Computed values

Cu2BeSiS4 (I-42m, no. 121) by r2SCAN, quasi-harmonic to first order -> thermal expansion along c at 300 K by r2SCAN 15.0 10⁻⁶/K